- Ta5Mo4 (I4/mmm): PBEsol conventional cell volume 296.7 Å³, number of atoms in the cell 18
- NbSeSi (P4/nmm): HSE06+D3(BJ) unit-cell volume 100.0 Å³, number of formula units Z 2
- rock salt OSr: SevenNet-l3i5 (machine-learned potential) conventional cell volume (8 atoms) 141.1 Å³, volume per atom 17.64 Å³
- AuInPdZr (F-43m): PET-OMat-S (machine-learned potential) unit cell volume (16 atoms) 303.2 Å³, volume per atom 18.95 Å³
- Bi6La2LuY3 (C2/m): r2SCAN unit-cell volume 793.9 Å³, number of formula units Z 2
- Sc7Cl12 (R3): r2SCAN unit cell volume (hexagonal axes, Z = 3) 1309 Å³
- AgCuTi2 (P3m1): EAM (force field) unit-cell volume (4 atoms) 66.15 Å³
- Ag2Gd (I4/mmm): PBE0 volume of the conventional unit cell 133.2 Å³, number of atoms in the cell 6
- full-Heusler Ru2SiTi: LAK volume of the conventional unit cell 217.4 Å³, number of formula units Z 4
- Pd5Co2SiGe3 (P3m1): MACE-MPA-0 (machine-learned potential) cell volume V 165.6 Å³, number of formula units Z 1
- I4PbSr (P2/c): r2SCAN+rVV10 unit cell volume (Z = 2) 506.8 Å³
- Ba3O5SeTl2 (P4/mmm): SevenNet-0 (machine-learned potential) unit cell volume 235.5 Å³, number of formula units Z 1
- Be3MgS4 (Pmn2_1): r2SCAN+rVV10 cell volume V (Z = 2) 258.9 Å³
- C2Fe2Sr (I4/mmm): HSE06 unit cell volume (Z = 2) 125.9 Å³, volume per atom 12.59 Å³
- AlGeTa4 (I422): PET-OMAD-S (machine-learned potential) unit cell volume 199.2 Å³, number of formula units Z 2
- BeZn3S4 (P-4m2): r2SCAN+D4 unit cell volume (Z = 1) 144.2 Å³, volume per atom 18.03 Å³
- K2Nb3Cl9 (C2/m): r2SCAN+rVV10 volume of the unit cell (56 atoms) 1390 Å³
- w-BN (P63mc): r2SCAN+rVV10 cell volume (4 atoms) 23.52 Å³
- CuIn2La (I4/mmm): r2SCAN unit cell volume 380.5 Å³, number of formula units Z 4, volume per atom 23.78 Å³
- Cs2MgO6Se2 (R-3m): r2SCAN+rVV10 unit cell volume (hexagonal axes) 565.3 Å³, number of formula units Z 3
- HfMoN2 (P63/mmc): HSE06 unit cell volume 87.12 Å³, number of atoms in the cell 8
- Cu3Sn (I4/mmm): LDA unit cell volume (Z = 2) 107.8 Å³
- BGaNP (P3m1): HSE06 conventional cell volume 96.26 Å³, number of atoms in the cell 8
- Mo4AlSi3Ge4 (Imm2): r2SCAN volume of the unit cell (24 atoms) 344.7 Å³, volume per atom 14.36 Å³
- Co2Fe6Sn (R-3): r2SCAN unit cell volume (hexagonal axes, Z = 3) 336.7 Å³
- Na8Sb4Ti (Fd-3m): r2SCANh unit cell volume 3098 Å³, number of atoms in the cell 104
- CaN8Nb8O24Sr15 (Cm): r2SCAN volume of the conventional unit cell 1650 Å³, number of formula units Z 2, volume per atom 14.73 Å³
- IrMgTiZn (F-43m): r2SCAN-L cell volume V (16 atoms) 243.4 Å³
- Bi3NpRb3S8 (R-3m): r2SCAN+rVV10 unit-cell volume (hexagonal axes) 1346 Å³, number of formula units Z 3
- Br6CsPbSb (P312): PBEsol volume of the unit cell 384.8 Å³, number of formula units Z 1, volume per atom 42.75 Å³
- S3SbSc4 (R-3m): r2SCAN+rVV10 unit cell volume (hexagonal axes, 24 atoms) 460.8 Å³
- AsGaIn2Sb2 (I-4m2): r2SCAN unit cell volume (12 atoms) 369.8 Å³